Simulation summary

When LaCu2BiO2Se2 (space group Cmm2) (on the lattice of LaCu2BiO2Te2) is calculated with r²SCAN, the average nearest-neighbor distance is 2.454 Å and the average distance from the Se site to its 4 nearest neighbors is 2.571 Å.
We ran r²SCAN on CaMg2Sn2 (space group P4/nmm) and found that its optical dielectric constant (real part, 633 nm) is 14 and its absorptive part ε2 of the complex permittivity for 633 nm light is 19.
We ran r²SCAN on Sm2InGe2 (space group P4/mbm) and found that its resistivity at 300 K with current parallel to a is 65 micro-ohm cm and its ρc(300 K) is 36 micro-ohm cm.
We ran r²SCAN on TiVWMo (space group F-43m) and found that its DOS(EF) (with SOC) is 0.82 per eV per atom.